Na3VH6 (R-3, #148)
functional: PBEsol+SOC
net magnetic moment: 0.20 μB per atom

Fe14NiIr (Cmmm, #65)
functional: r2SCAN
net magnetic moment: 2.48 μB per atom

CuTaO3 (R-3c, #167)
functional: r2SCAN
net magnetic moment: 0.00 μB per atom

CuAl2O4 (Fd-3m, #227), -0.5% strain applied along the [001] axis
functional: PBEsol
net magnetic moment: 0.14 μB per atom

Sn2CuO2Cl2 (C2/m, #12)
functional: HSE06
net magnetic moment: 0.14 μB per atom

U2ZrS5 (Pnma, #62)
functional: r2SCAN
net magnetic moment: 0.75 μB per atom

NiZrO3 (R-3), +1.5% biaxial strain in the (10-10) plane
functional: M06-SX
net magnetic moment: 0.40 μB per atom

CdAl2Te4 (R-3m, #166)
functional: HSE06+D3
net magnetic moment: 0.00 μB per atom

PaCl4 (I41/amd)
functional: r2SCAN+rVV10
net magnetic moment: 0.00 μB per atom

Ni3OF5 (P2/m, #10)
functional: r2SCAN+U
net magnetic moment: 0.33 μB per atom

K2CrZr2S6 (C2/m, #12)
functional: r2SCAN
net magnetic moment: 0.00 μB per atom

Sm2PdO4 (P21/c, #14)
functional: r2SCANh
remark: 4f moments left out
net magnetic moment: 0.00 μB per atom

CsEuS2 (P63/mmc, #194)
functional: r2SCAN+rVV10
net magnetic moment: 1.50 μB per atom

NaH5P2O6 (Cc, #9)
functional: r2SCAN
net magnetic moment: 0.00 μB per atom

RbFeF4 (Pmmn, #59)
functional: r2SCAN+U
net magnetic moment: 0.00 μB per atom

AgMg2PuO6 (R3, #146)
functional: r2SCAN
net magnetic moment: 0.00 μB per atom

Ca2MnTiO6 (P21/c, #14)
functional: r2SCAN+U
net magnetic moment: 0.00 μB per atom

TiCu2Ag6 (Immm, #71)
functional: HSEsol
remark: doubtful: the run may have ended in a false, metastable or unconverged electronic or spin state
net magnetic moment: 0.21 μB per atom

Cs2CdNiF6 (Fm-3m)
functional: mBJ
remark: not the ground state
net magnetic moment: 0.20 μB per atom

L12 Mn3Sb (Pm-3m)
functional: r2SCAN
net magnetic moment: 0.79 μB per atom

Mn3Pd4In (I4/mmm, #139)
functional: LDA
remark: not the ground state
net magnetic moment: 1.56 μB per atom

MgMn2O4 (R3m, #160)
functional: r2SCAN
remark: not the ground state
net magnetic moment: 1.14 μB per atom
observed: MgMn2O4 (phase not stated): saturation moment per atom = 0.029 μB (4.2 K, approximate)

ZnAlSbTe (P3m1, #156)
functional: r2SCAN+rVV10
net magnetic moment: 0.00 μB per atom

CaWO4 (P2/c, #13)
functional: r2SCAN
net magnetic moment: 0.00 μB per atom